Calculated properties

ScInSe2 (space group R-3m) / PET-OMAD-S (machine-learned potential) / elastic stiffness constant C44 27.89 GPa / Poisson's ratio (Hill) 0.262 / isotropic aggregate VP 3.785 km s⁻¹ / transverse wave speed cT in a polycrystalline solid 2.148 km s⁻¹ / elastic Debye temperature θD 245.7 K
Co₂AuCu₃Sn₆ (space group #149) / PET-OMat-S (machine-learned potential) / elastic stiffness constant C44 42.76 GPa / Poisson's ratio (Hill) 0.344 / isotropic aggregate VP 3.824 km s⁻¹ / transverse wave speed cT in a polycrystalline solid 1.863 km s⁻¹ / elastic Debye temperature θD 232.8 K
CoPtAl₆ (space group #160) / SevenNet-0 (machine-learned potential) / elastic stiffness constant C44 26.34 GPa / Poisson's ratio (Hill) 0.372 / isotropic aggregate VP 5.051 km s⁻¹ / transverse wave speed cT in a polycrystalline solid 2.277 km s⁻¹ / elastic Debye temperature θD 307.1 K
SrLaPdIn (space group #216) / DFT (PBEsol) / elastic stiffness constant C44 6.36 GPa / free-carrier plasma energy averaged over all directions 4.002 eV / direction-averaged resistivity scaling figure of merit (ρ0λ) 15.42 10⁻¹⁶ Ω m² / Poisson's ratio (Hill) 0.445 / isotropic aggregate VP 2.962 km s⁻¹ / transverse wave speed cT in a polycrystalline solid 0.933 km s⁻¹
NbZn₂Al (space group #123) / SevenNet-l3i5 (machine-learned potential) / elastic stiffness constant C44 62.92 GPa / Poisson's ratio (Hill) 0.341 / isotropic aggregate VP 5.289 km s⁻¹ / transverse wave speed cT in a polycrystalline solid 2.596 km s⁻¹ / elastic Debye temperature θD 348.0 K
Mn₂OSe (space group #122) / PET-OMat-S (machine-learned potential) (remark: not the ground state) / elastic stiffness constant C44 32.27 GPa / Poisson's ratio (Hill) 0.401 / isotropic aggregate VP 4.560 km s⁻¹ / transverse wave speed cT in a polycrystalline solid 1.850 km s⁻¹ / elastic Debye temperature θD 231.7 K
CaHf₂Pt₃ (space group #123) / PET-OMat-S (machine-learned potential) / elastic stiffness constant C44 30.13 GPa / Poisson's ratio (Hill) 0.359 / isotropic aggregate VP 3.516 km s⁻¹ / transverse wave speed cT in a polycrystalline solid 1.649 km s⁻¹ / elastic Debye temperature θD 203.7 K
Pd₅Cu (space group #123) / MACE-MPA-0 (machine-learned potential) / elastic stiffness constant C44 78.14 GPa / Poisson's ratio (Hill) 0.345 / isotropic aggregate VP 4.307 km s⁻¹ / transverse wave speed cT in a polycrystalline solid 2.094 km s⁻¹ / elastic Debye temperature θD 284.3 K
delta-TaN (space group Fm-3m) / optB88-vdW / elastic stiffness constant C44 54.71 GPa / Poisson's ratio (Hill) 0.345 / isotropic aggregate VP 5.637 km s⁻¹ / transverse wave speed cT in a polycrystalline solid 2.743 km s⁻¹ / elastic Debye temperature θD 417.0 K
Au₂AgSn (space group #123) / MACE-MPA-0 (machine-learned potential) / elastic stiffness constant C44 17.04 GPa / Poisson's ratio (Hill) 0.428
Ta₄Hf₅ (space group #164) / SevenNet-0 (machine-learned potential) / elastic stiffness constant C44 11.53 GPa / Poisson's ratio (Hill) 0.458 / isotropic aggregate VP 3.183 km s⁻¹ / transverse wave speed cT in a polycrystalline solid 0.886 km s⁻¹ / elastic Debye temperature θD 110.5 K
Mg₆In₂N (space group #123) / hybrid DFT (HSE06) / elastic stiffness constant C44 35.66 GPa / Poisson's ratio (Hill) 0.263 / isotropic aggregate VP 5.069 km s⁻¹ / transverse wave speed cT in a polycrystalline solid 2.872 km s⁻¹ / elastic Debye temperature θD 354.6 K